Calculated properties

Within PBEsol + SOC, Sn2Sc4CN in P-3m1 is found to have a plasma energy of 4.2 eV, a root mean square Fermi speed of 0.51 ×10⁶ m/s, a coupling weighted logarithmic mean phonon energy of 21 meV, a coupling weighted root mean square phonon energy of 34 meV, a lambda times mean square phonon energy of 300 meV² and a phonon energy below which half of lambda lies of 22 meV.

Within PBEsol + SOC, Sn2Zn2ScY in P6_3/mmc is found to have a plasma energy of 2.7 eV, a root mean square Fermi speed of 0.56 ×10⁶ m/s, a states of both spins at Fermi level of 0.18 per eV per atom, an electron phonon coupling lambda of 0.12, a transport electron phonon coupling of 0.13 and a phonon energy below which half of the transport coupling lies of 17 meV.

Within PBEsol + SOC, PdHfAs in P-62m is found to have a plasma energy (a) of 2.5 eV and a plasma energy (c) of 3.1 eV.

Pd2DyGe2 in I4/mmm was studied in r²SCAN, where its plasma energy equals 5.5 eV, its root mean square Fermi speed equals 0.69 ×10⁶ m/s, its coupling weighted logarithmic mean phonon energy equals 10 meV, its coupling weighted root mean square phonon energy equals 14 meV, its lambda times mean square phonon energy equals 100 meV² and its phonon energy below which half of lambda lies equals 9.7 meV.

SnSrP in P4/nmm was studied in r²SCAN, where its plasma energy equals 4.1 eV, its root mean square Fermi speed equals 0.80 ×10⁶ m/s, its coupling weighted logarithmic mean phonon energy equals 8.7 meV, its coupling weighted root mean square phonon energy equals 12 meV, its lambda times mean square phonon energy equals 85 meV² and its phonon energy below which half of lambda lies equals 7.9 meV.

Within r²SCAN, Ta4NbW in P4/mmm is found to have a plasma energy (a) of 7.9 eV and a plasma energy (c) of 5.6 eV.

Within r²SCAN, YIrAl5 in P4/mmm is found to have a plasma energy of 4.7 eV, a root mean square Fermi speed of 0.81 ×10⁶ m/s, a states of both spins at Fermi level of 0.23 per eV per atom, an electron phonon coupling lambda of 0.25, a transport electron phonon coupling of 0.25 and a phonon energy below which half of the transport coupling lies of 21 meV.

GaCuPtNi in Pmmm was studied in PBEsol + SOC, where its plasma energy equals 3.7 eV, its root mean square Fermi speed equals 0.48 ×10⁶ m/s, its coupling weighted logarithmic mean phonon energy equals 14 meV, its coupling weighted root mean square phonon energy equals 16 meV, its lambda times mean square phonon energy equals 41 meV² and its phonon energy below which half of lambda lies equals 14 meV.

Within r²SCAN, Sc5As4Se in Immm is found to have a plasma energy (a) of 3.4 eV, a plasma energy (b) of 3.6 eV and a plasma energy (c) of 3.0 eV.

SrGe2 in P-3m1 was studied in r²SCAN, where its plasma energy equals 1.6 eV, its root mean square Fermi speed equals 0.51 ×10⁶ m/s, its coupling weighted logarithmic mean phonon energy equals 13 meV, its coupling weighted root mean square phonon energy equals 17 meV, its lambda times mean square phonon energy equals 45 meV² and its phonon energy below which half of lambda lies equals 15 meV.

Within r²SCAN, Sc2AsTe in P63/mmc is found to have a plasma energy (a) of 3.9 eV and a plasma energy (c) of 1.1 eV.

Within r²SCAN, SnPt2Y in P6_3/mmc is found to have a plasma energy of 4.8 eV, a root mean square Fermi speed of 0.65 ×10⁶ m/s, a coupling weighted logarithmic mean phonon energy of 12 meV, a coupling weighted root mean square phonon energy of 14 meV, a lambda times mean square phonon energy of 59 meV² and a phonon energy below which half of lambda lies of 11 meV.